DFT results

TaNbC2 (space group P-6m2); PET-OMat-S (machine-learned potential); cell volume V (4 atoms): 53.24 Å³
Y2Pt2Ni (space group Immm); BEEF-vdW; volume of the unit cell: 203.0 Å³; number of atoms in the cell: 10; volume per atom: 20.30 Å³
Al3NbO6 (space group P63/mmc); r2SCAN+rVV10; conventional cell volume: 191.2 Å³; number of atoms in the cell: 20; volume per atom: 9.560 Å³
Sr2PdCd (space group P4/mmm); DFT-HSE06; conventional cell volume (4 atoms): 118.7 Å³
Y4Ag3Al (space group P4/mmm); DFT-r2SCAN; unit cell volume (Z = 1): 190.3 Å³; volume per atom: 23.79 Å³
Ag2Cu3 (space group P4/nmm); EAM (force field) (remark: doubtful: it relaxed to a cell whose proportions differ from the given one's by over 8%); volume of the conventional unit cell (10 atoms): 139.0 Å³
BiV3O9 (space group C2/c); r2SCAN+rVV10; volume of the unit cell (Z = 4): 944.8 Å³; volume per atom: 18.17 Å³
LaTaO4 (space group P2/c); DFT-PBEsol; unit cell volume (Z = 2): 162.8 Å³